## NaAlSiSe4 (I222)
r2SCAN+rVV10 results
unit cell volume (Z = 2): 363.3 Å³

## L1₂-ordered Pt3Ag
LAK results
unit cell volume (Z = 1): 66.59 Å³

## CeLaAl2Si2 (Imm2)
PBE results
unit cell volume (Z = 2): 267.5 Å³

## Mo2CrN3 (Cmc21)
PBEsol results
unit cell volume (24 atoms): 220.8 Å³

## Ni8Cu3 (C2/m)
MACE-MPA-0 (machine-learned potential) results
unit cell volume: 246.3 Å³
number of atoms in the cell: 22

## In4GaAs5 (Imm2)
PBEsol results
unit cell volume: 540.3 Å³
number of formula units Z: 2

## CsBiO2 (C2/c)
r2SCAN results
unit cell volume (Z = 4): 393.3 Å³

## MgAl2GeN4 (I-42m)
r2SCAN results
unit cell volume: 176.4 Å³
number of atoms in the cell: 16
volume per atom: 11.03 Å³